r²SCAN+rVV10 run on P6/mmm LaZn5(10-10) on Fm-3m TiN(100) finished: work of separation W_sep = 1.57 J m-2, shortest interfacial contact distance = 1.93 Å, work function of LaZn5 minus that of TiN = 1.13 eV
r²SCAN+rVV10 run on yttrium sesquicarbide (100)/strontium oxide (100) stack (remark: this method failed a lab check: work of separation) finished: work of separation W_sep = 1.18 J m-2
r²SCAN+rVV10 run on barium aluminate (0001)/HgCdTe2(100) [zincblende (110)] stack finished: work of separation W_sep = 0.569 J m-2, shortest interfacial contact distance = 2.31 Å, interface dipole Δ = -0.641 eV
r²SCAN+rVV10 run on lithium(100)/titanium monosilicide (210) stack finished: work of separation W_sep = 1.52 J m-2, shortest interfacial contact distance = 2.48 Å, work function of Li minus that of TiSi = -1.44 eV
r²SCAN+rVV10 run on F-43m ZnSe(110) on Im-3 IrP3(110) finished: work of separation W_sep = 1.27 J m-2, shortest interfacial contact distance = 2.34 Å, interface dipole Δ = 0.521 eV
r²SCAN+rVV10 run on yttrium fluoride (010)/gallium(010) interface (remark: this method failed a lab check: a work of adhesion's change between two substrates) finished: work of separation W_sep = 0.230 J m-2, effective work of adhesion min(W_sep, 2γ_metal) = 0.234 J m-2
r²SCAN+rVV10 run on platinum silicide (011)/dicobalt silicide (100) stack finished: work of separation W_sep = 3.69 J m-2, shortest interfacial contact distance = 2.20 Å, work function of PtSi minus that of Co2Si = 1.01 eV
r²SCAN+rVV10 run on dinickel silicide (100)/antimony selenide (101) stack (remark: this method failed a lab check: work of separation) finished: work of separation W_sep = 1.77 J m-2
r²SCAN+rVV10 run on potassium tetrafluoroaluminate (001)/lithium chloride (100) stack finished: work of separation W_sep = 0.154 J m-2, shortest interfacial contact distance = 3.16 Å, interface dipole Δ = -0.112 eV
r²SCAN+rVV10 run on calcium zirconate (001)/palladium(111) interface (remark: this method failed a lab check: a work of adhesion's change between two substrates) finished: work of separation W_sep = 1.35 J m-2, effective work of adhesion min(W_sep, 2γ_metal) = 1.35 J m-2, Young–Dupré contact angle = 107 degrees
r²SCAN+rVV10 run on cubic zirconia(111)/gold(I) iodide (001) stack finished: work of separation W_sep = 0.261 J m-2, shortest interfacial contact distance = 3.13 Å, interface dipole Δ = 0.0240 eV
r²SCAN+rVV10 run on iridium oxide (110)/cobalt disilicide (110) stack finished: work of separation W_sep = 3.10 J m-2, shortest interfacial contact distance = 1.77 Å, work function of IrO2 minus that of CoSi2 = 0.999 eV
r²SCAN+rVV10 run on bismuth oxysulfide (110)/barium fluoride (111) stack finished: work of separation W_sep = 0.31 J m-2, shortest interfacial contact distance = 2.61 Å, interface dipole Δ = 0.35 eV
r²SCAN+rVV10 run on palladium(111)/Y4C5(010) stack finished: work of separation W_sep = 3.57 J m-2, shortest interfacial contact distance = 2.00 Å, work function of Pd minus that of Y4C5 = 2.25 eV
r²SCAN+rVV10 run on titanium(0001)/nickel(111) stack finished: work of separation W_sep = 5.70 J m-2, shortest interfacial contact distance = 2.30 Å
r²SCAN+rVV10 run on zinc tin phosphide (110)/lithium zinc phosphide (110) stack finished: work of separation W_sep = 1.62 J m-2, shortest interfacial contact distance = 2.38 Å, interface dipole Δ = 0.874 eV
r²SCAN+rVV10 run on P63/mmc Zr(0001) on I4/mmm Gd2BiO2(001) finished: work of separation W_sep = 3.07 J m-2, shortest interfacial contact distance = 2.87 Å, work function of Zr minus that of Gd2BiO2 = -0.316 eV
r²SCAN+rVV10 run on Pt5Se4(001)/cobalt disilicide (110) stack finished: work of separation W_sep = 2.14 J m-2, shortest interfacial contact distance = 2.34 Å, work function of Pt5Se4 minus that of CoSi2 = 0.28 eV
r²SCAN+rVV10 run on niobium(100)/NiSi3P4(100) stack (remark: this method failed a lab check: work of separation) finished: work of separation W_sep = 4.15 J m-2
r²SCAN+rVV10 run on P63/mmc Ti(10-11) on I-42m Cu2ZnSiTe4(103) (remark: this method failed a lab check: work of separation) finished: work of separation W_sep = 2.65 J m-2
r²SCAN+rVV10 run on ruthenium diphosphide (101)/germanium(100) stack finished: work of separation W_sep = 1.99 J m-2, shortest interfacial contact distance = 2.51 Å, interface dipole Δ = 0.209 eV
r²SCAN+rVV10 run on zinc oxide (11−20)/zinc(0001) interface (remark: this method failed a lab check: a work of adhesion's change between two substrates) finished: work of separation W_sep = 0.94 J m-2, effective work of adhesion min(W_sep, 2γ_metal) = 0.94 J m-2, Young–Dupré contact angle = 51 degrees
r²SCAN+rVV10 run on cesium fluoride (100)/sodium bromide (100) stack, coincidence cell 2 finished: work of separation W_sep = 0.215 J m-2, shortest interfacial contact distance = 2.20 Å, interface dipole Δ = -0.639 eV
r²SCAN+rVV10 run on barium metasilicate (001)/sodium fluoride (100) stack finished: work of separation W_sep = 0.41 J m-2, shortest interfacial contact distance = 2.37 Å, interface dipole Δ = 0.13 eV